Computed values

Cu$_{3}$Sc$_{2}$AlO$_{6}$ [C2/m, monoclinic] by SevenNet-0 (machine-learned potential) -> volume of the conventional unit cell (24 atoms) 290.4 Å³, volume per atom 12.10 Å³
BaPdGa [P$\bar{6}$m2, hexagonal] by rSCAN -> volume of the conventional unit cell (3 atoms) 82.24 Å³